First-principles data

(001) CoNbGe surface (space group Pnma), film thickness 7.1 Å by vdW-DF3-opt2 -> WF 4.36 eV
Cr2Mo (space group Fd-3m) by r2SCAN meta-GGA -> density of states within about 0.4 eV of the Fermi energy 1.255 states/eV per atom
CuYSi (space group P63/mmc) by r2SCAN meta-GGA -> heat of formation -0.74 eV per atom
PdBa4 (space group I4/mmm) by r2SCAN+rVV10 -> resistivity × MFP, worst axis 60.3 ×10⁻¹⁶ Ω m²
Ba2(PO4)I (space group P21/c) by r2SCAN meta-GGA -> high-frequency relative permittivity 3.01, ε_ionic 4.86, index of refraction 1.74, Δn 0.042, optical reflectivity at photon energies below Eg 0.072, electronic polarisability 17.4 Å³ per formula unit
TiRb2Se3 (space group Cmcm) by r2SCAN+rVV10 -> atomic volume 31.4 A^3/atom
ordered Sr0.75Ca0.25Mg2 (space group R3m) by r2SCAN meta-GGA -> imaginary part of the interband dielectric function at 3 eV 7.0, imaginary part of the interband dielectric function at 5 eV 2.0
TaTlSi3O9 (space group P-6c2) by r2SCAN meta-GGA -> calculated minimum direct band gap with spin-orbit coupling 4.62 eV
Sc3TiC2 (space group R-3m) by r2SCAN meta-GGA -> largest atomic magnetic moment 0.45 μB, magnetic polarization J 0.00 T, magnitude of the spin polarisation P at the Fermi energy 0.00 %, energy of the lowest non-ferromagnetic order relative to the ferromagnetic state -31 meV per magnetic atom
ordered In0.75Al0.25P0.5As0.5 (space group P3m1) by LAK -> calculated E_gap 1.04 eV
FeLi4N2 (space group P-1) by r2SCAN meta-GGA -> specific heat capacity at constant volume cV (T = 298 K) 1.17 J/(g K)
YSe3 (space group Cmcm) by r2SCAN+rVV10 -> minimum Se–Se interatomic distance 2.75 Å, shortest Y–Se bond length 2.88 Å
Ba2ZnB2O6 (space group R-3m) by r2SCAN shifted to the HSE06 gap -> refractive index perpendicular to the c axis at 589 nm 1.87, index of refraction for c-polarized light (589 nm) 1.78
In2La (space group P6/mmm) by r2SCAN meta-GGA -> volume-normalised absorption cross-section of a small spherical particle in water over 400–700 nm 17 μm²/μm³, volume-normalised absorption cross-section of a small spherical particle in water over 700–1350 nm 4.5 μm²/μm³
KPuP2S7 (space group P21/c) by r2SCAN meta-GGA -> modulus of rigidity (G) 11.7 GPa, Young's modulus 30.1 GPa, Poisson coefficient 0.28, volumetric mass density 3.45 g/cm3, bulk modulus under hydrostatic loading 22.3 GPa, elastic anisotropy index Aᵁ 1.0
BaO3 (space group Aea2), at 300 K by r2SCAN meta-GGA -> 50% quantile of the κL-weighted phonon frequency distribution 45 cm^-1, 90% quantile of the κL-weighted phonon frequency distribution 93 cm^-1
Al6Ru5Mn (space group Immm) by r2SCAN meta-GGA -> elastic tensor component C44 138 GPa, elastic tensor component C55 107 GPa, elastic tensor component C66 127 GPa
Al11RuSr (space group C2/m) by r2SCAN meta-GGA -> imaginary part of the interband dielectric function at 3 eV 18, imaginary part of the interband dielectric function at 5 eV 5.4
Al6Ag5Y3 (space group Immm) by r2SCAN meta-GGA -> resistivity × MFP, worst axis 37.9 ×10⁻¹⁶ Ω m²
MnMgO2 (space group Fd-3m) by r2SCAN+U -> energy above hull (E_hull) 19 meV/atom, volumetric mass density 4.55 g/cm3
Sn3Y5S (space group P63/mcm) by r2SCAN meta-GGA -> bare conduction-electron plasma energy Ep 1.62 eV, smallest eigenvalue of the unscreened plasma frequency tensor 1.51 eV, lowest plasmon energy ħω_pl 13.96 eV, solar energy absorption of an opaque layer 54 %, visible light transmittance of a 10 nm film 28 %, width of the photon-energy range with hyperbolic dispersion 0.00 eV
FeAsSe (space group P21/c), (001) surface, 10.8 Å film by HISS (remark: doubtful: it includes the strain energy of another functional's geometry) -> surface energy σ 0.64 J m⁻²
CuCaP (space group P63/mmc), Cu interstitial, at the allowed chemical potentials that minimize its formation energy by r2SCAN with HSE06 band edges -> defect formation energy E^f for a mid-gap Fermi level 2.81 eV
Pt5CaP2 (space group Immm) by r2SCAN meta-GGA -> DOS(EF) 0.55 per eV per atom
NbON (space group Fdd2) by r2SCAN meta-GGA -> abs(CQ) for O 2.07 MHz, highest nuclear quadrupole resonance frequency of oxygen 0.578 MHz, Vzz(N) 1.43 ×10²¹ V/m², η of the EFG at N 0.68, abs(CQ) for N 0.707 MHz, highest nuclear quadrupole resonance frequency of nitrogen 0.650 MHz
Ag5SbS6 (space group C2/m) by r2SCAN meta-GGA -> bare conduction-electron plasma energy Ep 2.14 eV, smallest eigenvalue of the unscreened plasma frequency tensor 1.87 eV, lowest plasmon energy ħω_pl 17.14 eV, solar energy absorption of an opaque layer 58 %, visible light transmittance of a 10 nm film 66 %, width of the photon-energy range with hyperbolic dispersion 0.00 eV
HfMgBa2S5 (space group Cmc21) by r2SCAN + SOC -> spin splitting of the valence band 0.00 meV, k-linear spin-splitting coefficient of the valence band 0.07 eV Å, conduction band spin-splitting energy 0.00 meV
Nb2Fe2O7 (space group C2/m) by r2SCAN+U shifted to the HSE06 gap -> refractive index for 589 nm light polarised at an angle of 9° to the a-axis 2.08, index of refraction at 589 nm almost perpendicular to the ab-plane 2.16, refractive index for 589 nm light polarised parallel to the b-axis 2.18
Cu3NbSe2S2 (space group Cmm2), at 300 K by r2SCAN meta-GGA -> a-axis lattice thermal conductivity of a single 100 nm grain 2.9 W m⁻¹ K⁻¹, single-grain lattice thermal conductivity κl (b axis, 100 nm grain) 2.9 W m⁻¹ K⁻¹, single-grain lattice thermal conductivity κl (c axis, 100 nm grain) 2.8 W m⁻¹ K⁻¹
ordered Sr0.5Ca0.5S (space group R-3m), conduction-band electrons by r2SCAN + SOC -> Seebeck coefficient S at T = 300 K and doping concentration 1e+18 cm⁻³ -499 uV/K, Seebeck coefficient S at T = 300 K and doping concentration 1e+19 cm⁻³ -303 uV/K, Seebeck coefficient S at T = 300 K and doping concentration 1e+20 cm⁻³ -127 uV/K, Seebeck coefficient S at T = 300 K and doping concentration 1e+21 cm⁻³ -32 uV/K
Ti2TaIr, (110) film, about 9 Å thick, with Ni for the outermost Ir by r2SCAN meta-GGA -> calculated E_gap 0.00 eV
B7NP6 (space group I-4m2) by r2SCAN meta-GGA -> heat of formation -0.40 eV per atom